Calculated properties

Ni$_5$Cu$_2$Be$_5$Zn$_2$ (P4/mmm) was studied in r²SCAN, where its enthalpy of formation equals -0.33 eV per atom.

Pd$_{29}$Se$_4$ (P$\bar{4}$2m) was studied in r²SCAN+rVV10, where its enthalpy of formation equals -0.07 eV per atom.

Within LDA, Ca$_2$MgSe$_3$ (P$\bar{3}$m1) is found to have an enthalpy of formation of -1.91 eV per atom.

Y2MnRe3Al4C2 (Fmmm) was studied in r²SCAN, where its enthalpy of formation equals -0.34 eV per atom.

Within r²SCAN+U, IrVO$_3$ (Pm) is found to have an enthalpy of formation of -1.72 eV per atom.

Within r²SCAN+rVV10, Te$_4$S (C2) is found to have an enthalpy of formation of 0.03 eV per atom.

Within r²SCAN, CaGa$_2$Se$_2$S$_2$ (Cccm) is found to have an enthalpy of formation of -1.22 eV per atom.

Within PET-OMat-S (machine-learned potential), AcZn$_2$PAs$_3$N (Cm) is found to have an enthalpy of formation of -0.42 eV per atom.

KSc$_3$S$_5$ (C2/m) was studied in r²SCAN+rVV10, where its enthalpy of formation equals -2.15 eV per atom.

Within PBEsol, TaFeSb (P6$_3$mc) is found to have an enthalpy of formation of -0.11 eV per atom.

Within rVV10, lithium gallium telluride (LiGaTe$_2$) (P3m1) is found to have an enthalpy of formation of -0.30 eV per atom.

Within r²SCAN, Hf2Ti3Rh (R-3m) is found to have an enthalpy of formation of -0.36 eV per atom.

Within r²SCAN, Y$_3$Cu$_4$Al$_2$ (C2/m) is found to have an enthalpy of formation of -0.38 eV per atom.

AgInSb (Fmmm) was studied in PBEsol, where its enthalpy of formation equals 0.04 eV per atom.

Within r²SCAN+rVV10, Mo$_{13}$P$_3$N$_{12}$ (P$\bar{6}$2m) is found to have an enthalpy of formation of -0.44 eV per atom.

Within r²SCAN, Ca$_2$Mg$_6$ZnN$_6$ (P6$_3$/mmc) is found to have an enthalpy of formation of -0.87 eV per atom.